Formula, Symmetry, Method, Resistivity at 300 K [μΩ cm], experiment
HfNbCN, Pmma, DFT (r2SCAN), 36.8, -
Y2VRu3, P63/mmc, DFT (r2SCAN), 100.0, -
ErOs2Si2, I4/mmm, DFT (r2SCAN), 18.0, -
Ca2CoAl4Ge2, I4/mmm, DFT (r2SCAN), 34.0, -
L21 Ni2ZrGa, -, DFT (r2SCAN), 120.0, -
FeNi3, C2/m, DFT (PBEsol), 2.3, -
Zr4CN, I-4m2, DFT (r2SCAN), 30.5, -
CoB, P63/mmc, DFT (PBEsol), 6.5, CoB (Pnma): resistivity = 76 μΩ cm (298 K)
ScZr4B6C2, R-3m, DFT (r2SCAN), 13.4, -
Mo2N, Pmmn, DFT (r2SCAN), 26.0, -
HfIrSn, F-43m, DFT (r2SCAN), 62.1, -
ErNi2Ge2, I4/mmm, DFT (r2SCAN), 23.0, -
ZrPd2Pt5, I4/mmm, DFT (r2SCAN), 26.0, -
MoCoB, Pnma, DFT (r2SCAN), 40.0, -
In2NAs, P3m1, DFT (PBEsol), 59.5, -
Zr4CN3, P-3m1, DFT (r2SCAN), 25.0, -
HoGa2, P6/mmm, DFT (r2SCAN), 30.3, -
CaLaZnIn, F-43m, DFT (PBEsol), 34.9, -
ScNi6P4, P-6m2, DFT (r2SCAN), 35.0, -
Li6Mg3Ga, P21/m, DFT (r2SCAN), 21.9, -
Pt2Al3, P-3m1, PBEsol + SOC, 7.0, -
TaNbVSi6, P2, DFT (r2SCAN), 36.2, -
SrCa2Zn3, P4/mmm, DFT (PBEsol), 23.4, -
Y2Ga6Al, P-3m1, DFT (r2SCAN), 22.0, -
TiV2Ru, F-43m, DFT (PBEsol), 12.8, -
DyAl2, Fd-3m, DFT (PBEsol), 46.6, -
V4AlC3 MAX phase, -, DFT (r2SCAN), 37.0, -
Co7Ir, Fm-3m, DFT (PBEsol), 14.0, -
LaAg4Ga2, I4/mmm, DFT (r2SCAN), 36.6, -
Ta4Nb5, P-3m1, DFT (PBEsol), 19.1, -
YNiC, P42/mmc, DFT (r2SCAN), 8.9, -
D1a WNi4, -, DFT (r2SCAN), 26.3, -